DFT results

cubic double perovskite Ba₂CaReO₆ by DFT (r2SCAN) → unscreened Drude ħω_p 1.64 eV, lowest plasmon excitation energy 0.95 eV, transparency bandwidth above the plasmon resonance 2.34 eV, solar absorptance of an opaque sample 81 %, visible transmittance T_vis at a film thickness of 10 nm 96 %, mean imaginary dielectric constant ε₂ due to interband transitions at wavelengths of 800 to 2500 nm 0.17
Mg15In4Ga in P4/mmm by DFT (r2SCAN) → unscreened Drude ħω_p 7.40 eV, smallest principal value of unscreened ħω_p 7.22 eV, lowest plasmon excitation energy 11.54 eV, plasmonic quality factor −ε_1/ε_2 at 633 nm 1.7, solar absorptance of an opaque sample 17 %, visible transmittance T_vis at a film thickness of 10 nm 19 %
MgZrRh2 in P4/mmm by DFT (r2SCAN) → unscreened Drude ħω_p 3.19 eV, lowest plasmon excitation energy 12.63 eV, plasmonic quality factor −ε_1/ε_2 at 633 nm 0.19, solar absorptance of an opaque sample 43 %, visible transmittance T_vis at a film thickness of 10 nm 31 %, hyperbolic bandwidth 0.00 eV
YNi₂Al in Pmmn by DFT (r2SCAN) → unscreened Drude ħω_p 4.56 eV, smallest principal value of unscreened ħω_p 3.04 eV, lowest plasmon excitation energy 13.68 eV, plasmonic quality factor −ε_1/ε_2 at 633 nm 0.53, solar absorptance of an opaque sample 36 %, visible transmittance T_vis at a film thickness of 10 nm 32 %
CaNiCu in Cm by DFT (r2SCAN) → unscreened Drude ħω_p 3.99 eV, smallest principal value of unscreened ħω_p 2.98 eV, lowest plasmon excitation energy 8.17 eV, plasmonic quality factor −ε_1/ε_2 at 633 nm 0.39, solar absorptance of an opaque sample 42 %, visible transmittance T_vis at a film thickness of 10 nm 33 %
YCu2Ga5 in Immm by DFT (r2SCAN) → unscreened Drude ħω_p 5.27 eV, smallest principal value of unscreened ħω_p 4.39 eV, lowest plasmon excitation energy 14.19 eV, plasmonic quality factor −ε_1/ε_2 at 633 nm 0.15, solar absorptance of an opaque sample 31 %, visible transmittance T_vis at a film thickness of 10 nm 11 %
TaNb2S6 in C2/m by r2SCAN+rVV10 → unscreened Drude ħω_p 2.80 eV, smallest principal value of unscreened ħω_p 0.96 eV, lowest plasmon excitation energy 21.32 eV, plasmonic quality factor −ε_1/ε_2 at 633 nm 0.09, solar absorptance of an opaque sample 58 %, visible transmittance T_vis at a film thickness of 10 nm 63 %
BaZn₃F₉ in P6/mmm by DFT (r2SCAN) → unscreened Drude ħω_p 1.86 eV, smallest principal value of unscreened ħω_p 1.38 eV, lowest plasmon excitation energy 1.82 eV, transparency bandwidth above the plasmon resonance 5.71 eV, solar absorptance of an opaque sample 73 %, visible transmittance T_vis at a film thickness of 10 nm 97 %
Zr3Ti in Imm2 by DFT (r2SCAN) → unscreened Drude ħω_p 3.70 eV, smallest principal value of unscreened ħω_p 3.50 eV, lowest plasmon excitation energy 9.56 eV, plasmonic quality factor −ε_1/ε_2 at 633 nm 0.12, solar absorptance of an opaque sample 37 %, visible transmittance T_vis at a film thickness of 10 nm 16 %
LaMgRh2 in P4/mmm by DFT (r2SCAN) → unscreened Drude ħω_p 4.68 eV, smallest principal value of unscreened ħω_p 3.34 eV, lowest plasmon excitation energy 12.36 eV, solar absorptance of an opaque sample 46 %, visible transmittance T_vis at a film thickness of 10 nm 20 %, hyperbolic bandwidth 0.16 eV
YPdAuIn in F4̄3m by DFT (r2SCAN) → unscreened Drude ħω_p 5.95 eV, lowest plasmon excitation energy 12.02 eV, plasmonic quality factor −ε_1/ε_2 at 633 nm 1.4, solar absorptance of an opaque sample 30 %, visible transmittance T_vis at a film thickness of 10 nm 53 %, mean imaginary dielectric constant ε₂ due to interband transitions at wavelengths of 800 to 2500 nm 36
Ca₃Pt₂Ga₃ in Cmcm by DFT (r2SCAN) → unscreened Drude ħω_p 3.21 eV, smallest principal value of unscreened ħω_p 1.57 eV, lowest plasmon excitation energy 12.60 eV, plasmonic quality factor −ε_1/ε_2 at 633 nm 0.30, solar absorptance of an opaque sample 39 %, visible transmittance T_vis at a film thickness of 10 nm 37 %